DFT results

With DFT (PBEsol), we obtain for ZrTa₂C₃ (I4/mmm) an atomic volume of 11.5 Å³/atom.

Calculations on Cu₂InGaO₄ (R3̄m) with DFT-LDA yield an atomic volume of 12.1 Å³/atom.